Simulation summary

With DFT (r2SCAN), we obtain for La2YTaO7 (space group #63) an electron DOS mass mde of 5.5 mₑ, an effective density of states for electrons at T = 300 K of 3.2e+20 per cm³, an energy of the next conduction band above the lowest one of 0.06 eV, an effective mass of holes of 2.6 mₑ, a hole density-of-states effective mass of 3.9 mₑ and an effective density of states in the valence band at 300 K of 1.9e+20 per cm³.

With DFT (r2SCAN), we obtain for Ba2Ru7O18 (space group #2) an electron DOS mass mde of 9.6 mₑ, an effective density of states for electrons at T = 300 K of 7.5e+20 per cm³, an energy offset of the next same-spin conduction band of 0.00 eV, an effective mass of holes of 12 mₑ, a hole density-of-states effective mass of 10 mₑ and an effective density of states in the valence band at 300 K of 8.3e+20 per cm³.

Calculations on SrPbCr2O8 (space group P-3m1) with DFT (r2SCAN) yield an electron DOS mass mde of 4.5 mₑ, an effective density of states for electrons at T = 300 K of 2.4e+20 per cm³, an energy of the next conduction band above the lowest one of 0.09 eV, an effective mass of holes of 2.6 mₑ, a hole density-of-states effective mass of 4.1 mₑ and an effective density of states in the valence band at 300 K of 2.1e+20 per cm³.

Calculations on Ba2YCr2F11 (space group #145) with r2SCAN+U yield an electron DOS mass mde of 9.7 mₑ, an effective density of states for electrons at T = 300 K of 7.6e+20 per cm³, an energy offset of the next same-spin conduction band of 0.00 eV, a separation between the spin-up and spin-down conduction band minima of 1.11 eV, a hole density-of-states effective mass of 19 mₑ and an effective density of states in the valence band at 300 K of 2.1e+21 per cm³.

With r2SCAN+U, we obtain for GaCrTeO6 (space group #102) an electron DOS mass mde of 0.42 mₑ, an effective density of states for electrons at T = 300 K of 6.8e+18 per cm³, an energy offset of the next same-spin conduction band of 0.64 eV, an effective mass of holes of 13 mₑ, a hole density-of-states effective mass of 12 mₑ and an effective density of states in the valence band at 300 K of 9.8e+20 per cm³.

With r2SCAN+rVV10, we obtain for Ag3InTiS4 (space group #215) an electron DOS mass mde of 2.5 mₑ, an effective density of states for electrons at T = 300 K of 1e+20 per cm³, an energy of the next conduction band above the lowest one of 0.42 eV, an effective mass of holes of 0.81 mₑ, a hole density-of-states effective mass of 2.1 mₑ and an effective density of states in the valence band at 300 K of 7.6e+19 per cm³.

Calculations on TlGaSiF6 (space group P3m1) with DFT (r2SCAN) yield an electron DOS mass mde of 6.1 mₑ, an effective density of states for electrons at T = 300 K of 3.7e+20 per cm³, an energy of the next conduction band above the lowest one of 0.29 eV, an effective mass of holes of 3.0 mₑ, a hole density-of-states effective mass of 8.4 mₑ and an effective density of states in the valence band at 300 K of 6.1e+20 per cm³.

With DFT (r2SCAN), we obtain for NaLiMgCl4 (space group #74) an electron DOS mass mde of 0.43 mₑ, an effective density of states for electrons at T = 300 K of 7e+18 per cm³, an energy of the next conduction band above the lowest one of 0.68 eV, an effective mass of holes of 3.3 mₑ, a hole density-of-states effective mass of 8.7 mₑ and an effective density of states in the valence band at 300 K of 6.4e+20 per cm³.

Calculations on La4MnSi3O13 (space group P63) with r2SCAN+U yield an electron DOS mass mde of 0.46 mₑ, an effective density of states for electrons at T = 300 K of 7.9e+18 per cm³, an energy offset of the next same-spin conduction band of 0.36 eV, a separation between the spin-up and spin-down conduction band minima of 0.11 eV, an effective mass of holes of 26 mₑ and a hole density-of-states effective mass of 14 mₑ.

With r2SCAN+U+rVV10, we obtain for RbNiIrCl6 (space group #149) an electron DOS mass mde of 12 mₑ, an effective density of states for electrons at T = 300 K of 1.1e+21 per cm³, an energy offset of the next same-spin conduction band of 0.00 eV, a separation between the spin-up and spin-down conduction band minima of 0.24 eV, an effective mass of holes of 7.2 mₑ and a hole density-of-states effective mass of 9.2 mₑ.

With r2SCAN+rVV10, we obtain for InCl3 (space group #148) an electron DOS mass mde of 0.55 mₑ, an effective density of states for electrons at T = 300 K of 1e+19 per cm³, an energy of the next conduction band above the lowest one of 0.71 eV, an effective mass of holes of 6.2 mₑ, a hole density-of-states effective mass of 21 mₑ and an effective density of states in the valence band at 300 K of 2.5e+21 per cm³.

Calculations on Ca6N3H2I (space group #164) with DFT (r2SCAN) yield an electron DOS mass mde of 2.1 mₑ, an effective density of states for electrons at T = 300 K of 7.8e+19 per cm³, an energy of the next conduction band above the lowest one of 0.18 eV, an effective mass of holes of 1.4 mₑ, a hole density-of-states effective mass of 2.5 mₑ and an effective density of states in the valence band at 300 K of 9.9e+19 per cm³.

With r2SCAN+rVV10, we obtain for Rb2InBr5 (space group #107) an electron DOS mass mde of 0.49 mₑ, an effective density of states for electrons at T = 300 K of 8.6e+18 per cm³, an energy of the next conduction band above the lowest one of 1.94 eV, an effective mass of holes of 2.2 mₑ, a hole density-of-states effective mass of 5.7 mₑ and an effective density of states in the valence band at 300 K of 3.4e+20 per cm³.

With DFT (r2SCAN), we obtain for BaGeF6 (space group #166) an electron DOS mass mde of 0.59 mₑ, an effective density of states for electrons at T = 300 K of 1.1e+19 per cm³, an energy of the next conduction band above the lowest one of 1.62 eV, an effective mass of holes of 4.8 mₑ, a hole density-of-states effective mass of 8.2 mₑ and an effective density of states in the valence band at 300 K of 5.9e+20 per cm³.

With DFT (r2SCAN), we obtain for NaCd2AlO4 (space group #121) an electron DOS mass mde of 0.29 mₑ, an effective density of states for electrons at T = 300 K of 4e+18 per cm³, an energy of the next conduction band above the lowest one of 4.94 eV, an effective mass of holes of 1.8 mₑ, a hole density-of-states effective mass of 2.9 mₑ and an effective density of states in the valence band at 300 K of 1.3e+20 per cm³.

With r2SCAN+rVV10, we obtain for RbSbS2 (space group P-1) an electron DOS mass mde of 2.7 mₑ, an effective density of states for electrons at T = 300 K of 1.1e+20 per cm³, an energy of the next conduction band above the lowest one of 0.04 eV, an effective mass of holes of 4.9 mₑ, a hole density-of-states effective mass of 5.4 mₑ and an effective density of states in the valence band at 300 K of 3.1e+20 per cm³.